[a thermal average over PBEsol's bands (fitted to HSE06's, with spin-orbit coupling)] zinc-blende BeS in F-43m: HSE06 hole conductivity mass m*_cond = 0.748 m₀
[r2SCAN] ZrMg2BiO6 in R3: convex hull distance ΔE_hull = 82 meV per atom, crystal binding energy relative to isolated atoms = 5.41 eV/atom, crystal density = 6.15 g/cm³, formation energy with SOC = -2.512 eV/atom
[HSEsol] AuSi2P3 in Cmc21: volume per atom = 19 Å³/atom
[r2SCAN] TiPtCuIn in F-43m: computed E_gap with SO coupling = 0.00 eV
[PBEsol] Ga10NiCe2 in I4/mmm, neutral Ga_i center, 26-atom cell: maximum displacement of a host atom from its unrelaxed position = 0.183 Å
[r2SCAN] ZnCu2Zr in Fm-3m, (110) face, 8.7 Å film: work function φ = 3.9 eV
[r2SCAN+SOC] CaBe2P2 in P-3m1, electrons (remark: The undoped crystal's own electrons and holes change the coefficient by 10 μV/K or more up to 10¹⁸ per cm³ at 900 K, and the second set's often at heavier doping and lower temperature too. Those values hang on the gap, and on giving electrons and holes the same relaxation time. r2SCAN usually makes a gap too narrow. HSE06 gives these bands a gap of 1.36 eV): Seebeck coefficient α for a doping density of 1e+18/cm³ at 600 K = -683 μV K⁻¹, Seebeck coefficient α for a doping density of 1e+19/cm³ at 600 K = -485 μV K⁻¹, Seebeck coefficient α for a doping density of 1e+20/cm³ at 600 K = -288 μV K⁻¹, Seebeck coefficient α for a doping density of 1e+21/cm³ at 600 K = -103 μV K⁻¹
[PET-OMat-S (machine-learned potential)] Al3Cu4W in P4/mmm (remark: doubtful: it relaxed to a cell whose proportions differ from the given one's by over 8%): elastic stiffness c44 = 77.42 GPa, VRH Poisson's ratio = 0.348, longitudinal wave velocity of the polycrystalline aggregate = 4.978 km/s, vt (polycrystal) = 2.401 km/s, θD from the mean sound velocity = 338.9 K
[vdW-DF-cx] Pb2Se3 in R-3m (remark: doubtful: it includes the strain energy of another functional's geometry): formation energy per atom = -0.3 eV/atom
[r2SCAN] LuSi2NbO8 in I-4m2: crystal density = 5.752 g/cm³, average nearest-neighbor distance ⟨dNN⟩ = 1.712 Å, a-axis lattice constant = 6.630 Å, cell parameter along the c axis = 5.938 Å, mean bond length between the Lu site and its 8 nearest neighbours = 2.260 Å
[SOGGA] AuPdCa in C2/m, Cu_Au center, 1 in 12 (remark: doubtful: it includes the strain energy of another functional's geometry): ΔE_sub = 0.6 eV
[r2SCAN] RuSc3Si3 in C2/m: ρλ along the worst axis = 35.7 ×10⁻¹⁶ Ω m²
[v2-sregTM] Al2CuO4 spinel, Ag_Cu center, 1 in 4: DOS near EF (about ±0.4 eV) = 0.424 states/eV per atom, spin polarization near the Fermi level = -75.49 %, net spin magnetization integrated over the cell = 3.999 Bohr magnetons, largest atomic spin magnetic moment = 0.730 Bohr magnetons
[r2SCAN+rVV10] BiLa6As5 in C2/m: elastic stiffness constant C11 = 120 GPa, elastic stiffness constant C12 = 35.5 GPa, elastic stiffness constant C13 = 47.8 GPa, elastic stiffness constant C22 = 120 GPa, elastic stiffness constant C23 = 47.8 GPa, elastic stiffness constant C33 = 107 GPa
[r2SCAN+DMFT at 600 K] Ta4N5 in I4/m: percentage of magnetic-ion-derived states at the poorer edge of the DMFT gap Eg, reported as 0 if Eg is zero or set by a wide band = 0.00 %
[r2SCAN] Sn4AuRh3Sr2 in P-4m2: ⟨q_Bader⟩(Sr) = 1.43 e, ⟨q_Bader⟩(Rh) = -0.99 e, ⟨q_Bader⟩(Au) = -0.93 e, ⟨q_Bader⟩(Sn) = 0.26 e
[PET-OMat-S (machine-learned potential)] Zn3LiBa4Ge4 in I-42m: lowest zone-center optical phonon frequency (negative if imaginary) = 57.36 cm^-1
[r2SCAN] Ga4Mg7La3 in C2/m: elastic stiffness constant C11 = 112 GPa, elastic stiffness constant C12 = 24.8 GPa, elastic stiffness constant C13 = 16.6 GPa, elastic stiffness constant C22 = 101 GPa, elastic stiffness constant C23 = 43.9 GPa, elastic stiffness constant C33 = 81.2 GPa
[r2SCAN] SrMg2In6 in Immm: color coordinate L* = 84, redness (a*) = -2, CIELAB b* = -3, metric chroma C*ab = 3
[r2SCAN] BiLaCa2O6 in P21/c: dE_g/dP = 28.1 meV/GPa, computed hydrostatic deformation potential of the gap (dE_g/dlnV) = -3.26 eV, computed V(∂Eg^dir/∂V) = -4.52 eV, bulk modulus under hydrostatic loading = 116 GPa
[SevenNet-l3i5 (machine-learned potential)] Y2CsF7 in Cmmm, neutral V_F center (site 2 of 3), 40-atom cell, from the pure elements: E_form = 5.3 eV
[r2SCAN+SOC] GaTi4N2 in Cmcm, Cd_Ga center, 1 in 6 (remark: doubtful: it includes the strain energy of another functional's geometry): ΔE_sub = 1.8 eV
[HSE06] SnTiZr in I4/mmm, (100) face, 4.0 Å film: computed Eg = 0.0 eV
[r2SCAN] Bi4Sr4K2RbCs in I4mm, -1.6% biaxial strain in the (001) plane: volume per atom = 47 Å³/atom
[TM] CaScPd2As2 in P-3m1: DOS near EF (about ±0.2 eV) = 0.334 states/eV per atom
[r2SCAN+rVV10] C10H14N4O2 in Cc: valence-band separation Ev1 − Ev2 = 0.00 eV
[r2SCAN] Ni5Pd4 in Immm: bulk modulus K = 183 GPa
[r2SCAN+SOC] TaAsO4 in Pc: SOC-induced valence-band spin splitting = 6 meV, linear spin-splitting coefficient for holes = 0.10 eV Å, conduction band spin-splitting energy = 63 meV
[r2SCAN+U+rVV10 shifted to the HSE06 gap] Cs3RbCo2Cl8 in P-3m1: refractive index n (λ → ∞) = 1.61, ε∞ = 2.60, n(589 nm) = 1.63, zero-frequency electronic birefringence Δn(0) = 0.036, Δn at 589 nm = 0.039, Abbe no. = 44
[PBEsol] Al3GaAs4 in P3m1: lowest zone-center optical phonon frequency (negative if imaginary) = 51.60 cm^-1
[r2SCAN] NaGaWO5 in C2/c: r2SCAN band gap before spin-orbit correction = 2.90 eV
[r2SCAN+rVV10] Am4OBr6 in P63mc, at 300 K: a-axis lattice thermal conductivity of a single 100 nm grain = 0.43 W m-1 K-1, phonon thermal conductivity in the b direction inside one 100 nm grain = 0.43 W m-1 K-1, intragrain lattice thermal conductivity along c for a grain size of 100 nm = 0.37 W m-1 K-1